RPBE gives Ir15Mo4U (R-3m) (compare: mixture) a RPBE band gap of 0.00 eV.
RPBE gives SrPd9As2P3 (P63/mmc) (compare: mixture) a RPBE band gap of 0.00 eV.
RPBE predicts that Be3Nb (R-3m) (compare: elements) has a RPBE band gap of 0.00 eV.